Sc2ZrPt3 (space group Cmmm) | DFT (r2SCAN) | unit-cell volume: 217.1 Å³ | number of atoms in the cell: 12